| crystal | space group | system | method | remark | result |
|---|---|---|---|---|---|
| Mg3 Ru1 Sc2 | P4/mmm, no. 123 | - | DFT (r2SCAN) | - | mean Bader charge on scandium atoms 1.35 e; mean Bader charge on magnesium atoms -0.11 e; mean Bader charge on ruthenium atoms -2.37 e |
| Ge2 In1 Te3 Y6 | C2/m, no. 12 | - | r2SCAN+rVV10 | - | number of 5p electrons per tellurium atom in filled states 4.5; occupied Te 5p band center relative to the Fermi level -3.56 eV |
| Co1 La2 Rh1 Si6 | Amm2, no. 38 | - | MACE-MPA-0 (machine-learned potential) | - | modulus of rigidity (Hill average) 63.16 GPa; Hill-averaged Young's modulus 162.1 GPa; maximum zone-centre vibrational frequency of the computational cell 361.2 1/cm; mixing enthalpy with respect to I4mm LaCoSi3 and I4mm LaRhSi3 1.141 meV per atom; Poisson's ratio (Hill) 0.283; speed of sound (longitudinal, polycrystalline) 6.037 km/s |
| LaPt2/AlGaAs2(110) metal-semiconductor junction | - | - | r2SCAN with HSE06 band edges | this method failed its lab check | barrier height Φ_Bn 0.88 eV; barrier height Φ_Bp 0.86 eV |
| Sr3Pd4Al4 | Immm | - | DFT (r2SCAN) | - | plasma energy ħω_p 3.83 eV; root mean square (RMS) electron velocity on the Fermi surface 5.75 ×10⁵ m/s; ρλ 20.4 ×10⁻¹⁶ Ω m²; minimum plasma frequency 3.13 eV; largest intraband plasma frequency 4.35 eV; ρλ product along the best axis 15.4 ×10⁻¹⁶ Ω m² |
| ScHfSb | P4/nmm | (100) surface, ending in ScHfSb over ScHfSb | DFT (r2SCAN) | - | displacement of surface scandium atoms away from the middle of the slab -0.07 angstrom; displacement of surface hafnium atoms away from the middle of the slab 0.03 angstrom; displacement of surface antimony atoms away from the middle of the slab 0.11 angstrom |
| SnRuIrO6 | P42nm | - | DFT (r2SCAN) | - | shortest Ir–O bond length 1.96 angstrom; shortest Ru–O bond length 1.96 angstrom; shortest Sn–O bond length 2.04 angstrom |
| MgTe | F-43m | (211) surface | r2SCAN+rVV10 | - | surface energy 0.63 J/m² |
| Fe2 Ga2 Hf2 Ir1 Rh1 | P-4m2, no. 115 | - | DFT (r2SCAN) | - | ρ 13.04 g/cm³; average nearest-neighbour interatomic distance 2.650 angstrom; lattice constant a 4.332 angstrom; c-axis lattice parameter 6.128 angstrom; average Fe-site bond length (8 nearest neighbors) 2.653 angstrom |
| Al1 Pd1 Zn2 | P6_3/mmc, no. 194 | - | DFT (r2SCAN) | - | L* value 75; CIE a* 6; CIE b* -8; C* 10 |
| Ba2 I1 Ni2 | R-3m, no. 166 | - | DFT (r2SCAN) | the magnetic order is undecided | net spin moment 0.12 μB/atom |
| Al2 Se1 Si1 | I-42d, no. 122 | - | DFT (r2SCAN) | - | K_0 66 GPa |